{"compound": "Cu₂MnO₃", "space_group": "Ama2", "method": "r2SCAN", "density ρ [g/cm^3]": 5.72, "cohesive energy per atom [eV atom⁻¹]": 4.38}
{"compound": "La₂PBr₂", "space_group": "R-3m", "method": "vdW-DF3-opt2", "density ρ [g/cm^3]": 5.04, "E_compound − E_competing phases [meV atom⁻¹]": -15, "N(E_F) [per eV per atom]": 0.35}
{"compound": "Li₃Ni₂MnO₆", "space_group": "C2", "method": "r2SCAN+U", "density ρ [g/cm^3]": 4.79, "E_compound − E_competing phases [meV atom⁻¹]": 28}
{"compound": "Mn₄Co₃Al", "space_group": "R3m", "method": "r2SCAN", "density ρ [g/cm^3]": 7.21, "cohesive energy per atom [eV atom⁻¹]": 4.09, "N(E_F) [per eV per atom]": 0.32}